DFT results

| Compound | Symmetry | Method | Result |
|---|---|---|---|
| monoclinic CoNi2Ir | P2/m | DFT (r2SCAN) | hull distance 43 meV per atom; cohesive energy per atom 5.27 eV/atom; electronic density of states at the Fermi level N(E_F) 0.95 per eV per atom; γ_bare 9.00 mJ/(mol K²); D_calc 13.03 g/cm³; DFT+SOC formation energy 0.012 eV/atom |
| orthorhombic Y2Ru2Ir3B4 | Fmmm | DFT (r2SCAN) | hull distance 0.0 meV per atom; cohesive energy per atom 6.85 eV/atom; electronic density of states at the Fermi level N(E_F) 0.53 per eV per atom; γ_bare 13.9 mJ/(mol K²); D_calc 11 g/cm³; DFT+SOC formation energy -0.753 eV/atom |
| monoclinic Ta2Cr4Al3C3 | C2/c | DFT (r2SCAN) | hull distance 42 meV per atom; cohesive energy per atom 5.60 eV/atom; electronic density of states at the Fermi level N(E_F) 0.27 per eV per atom; γ_bare 7.8 mJ/(mol K²); D_calc 7.97 g/cm³; DFT+SOC formation energy -0.304 eV/atom |
| hexagonal Ba2Sr3Ga5Sn | P-6m2 | DFT (r2SCAN) | hull distance 36 meV per atom; cohesive energy per atom 3.04 eV/atom; electronic density of states at the Fermi level N(E_F) 0.20 per eV per atom; γ_bare 5.2 mJ/(mol K²); D_calc 5.25 g/cm³; DFT+SOC formation energy -0.597 eV/atom |
| orthorhombic Cu2AlS3 | Imm2 | DFT (r2SCAN) | hull distance 4 meV per atom; cohesive energy per atom 4.12 eV/atom; electronic density of states at the Fermi level N(E_F) 0.55 per eV per atom; γ_bare 7.80 mJ/(mol K²); D_calc 3.83 g/cm³ |
| orthorhombic LaIrCu4 | Cmmm | DFT (r2SCAN) | hull distance 0.0 meV per atom; cohesive energy per atom 4.74 eV/atom; electronic density of states at the Fermi level N(E_F) 0.30 per eV per atom; γ_bare 4.20 mJ/(mol K²); D_calc 10.36 g/cm³; DFT+SOC formation energy -0.297 eV/atom |
| orthorhombic BaLaMg2 | Pmm2 | DFT (r2SCAN) | hull distance 81 meV per atom; cohesive energy per atom 2.38 eV/atom; electronic density of states at the Fermi level N(E_F) 0.79 per eV per atom; γ_bare 7.48 mJ/(mol K²); D_calc 3.83 g/cm³ |
| orthorhombic Ca3Ag6Sn5 | Immm | DFT (r2SCAN) | hull distance 11 meV per atom; cohesive energy per atom 3.19 eV/atom; electronic density of states at the Fermi level N(E_F) 0.39 per eV per atom; γ_bare 12.9 mJ/(mol K²); D_calc 6.97 g/cm³; DFT+SOC formation energy -0.353 eV/atom |
| BaAgCd2 | Cmcm | DFT (r2SCAN) | hull distance 0.0 meV per atom; cohesive energy per atom 2.08 eV/atom; electronic density of states at the Fermi level N(E_F) 0.43 per eV per atom; γ_bare 4.08 mJ/(mol K²); D_calc 7.09 g/cm³ |
| monoclinic La6Ge2Bi3Te | C2/m | r2SCAN+rVV10 | hull distance 58 meV per atom; cohesive energy per atom 4.89 eV/atom; electronic density of states at the Fermi level N(E_F) 0.49 per eV per atom; γ_bare 13.7 mJ/(mol K²); D_calc 7.07 g/cm³; DFT+SOC formation energy -1.259 eV/atom |
| tetragonal MnFe3Ir12 | P4/mmm | DFT (r2SCAN) | hull distance 27 meV per atom; cohesive energy per atom 6.54 eV/atom; electronic density of states at the Fermi level N(E_F) 0.79 per eV per atom; γ_bare 29.9 mJ/(mol K²); D_calc 19 g/cm³; DFT+SOC formation energy -0.131 eV/atom |
| monoclinic Sc6As2Se3S | C2/m | DFT (r2SCAN) | hull distance 21 meV per atom; cohesive energy per atom 5.20 eV/atom; electronic density of states at the Fermi level N(E_F) 0.42 per eV per atom; γ_bare 11.9 mJ/(mol K²); D_calc 4.76 g/cm³ |